DFT results

Crystal  Theory  Remark  Calculated Tauc gap [eV]  Refractive index at 633 nm
non-crystalline Hf$_{0.64}$La$_{0.36}$O$_{1.15}$N$_{0.45}$  r²SCAN with HSE06's shift  a learned potential made the glass  3.714  2.266
non-crystalline Si$_{0.5}$Al$_{0.4}$B$_{0.1}$O$_{0.99}$N$_{0.51}$  r²SCAN with HSE06's shift  a learned potential made the glass  5.24  1.728
non-crystalline Hf$_{0.91}$Sc$_{0.09}$O$_{1.76}$N$_{0.13}$  r²SCAN with HSE06's shift  a learned potential made the glass  4.568  2.151
non-crystalline SiO$_{2}$-MgO (molar ratio 63:37)  r²SCAN with HSE06's shift  a learned potential made the glass  6.15  1.555
non-crystalline Ta$_{2}$O$_{5}$-HfO$_{2}$-SiO$_{2}$ (molar ratio 31.6:52.6:15.8)  r²SCAN with HSE06's shift  a learned potential made the glass  4.885  2.014
non-crystalline Al$_{2}$O$_{3}$-HfO$_{2}$ (molar ratio 61.3:38.7)  r²SCAN with HSE06's shift  a learned potential made the glass  5.954  1.790
amorphous Ge63Nb29Ti8 oxide  r²SCAN with HSE06's shift  a learned potential made the glass  4.720  1.838
amorphous Al85W15 oxide  r²SCAN with HSE06's shift  a learned potential made the glass  4.269  1.754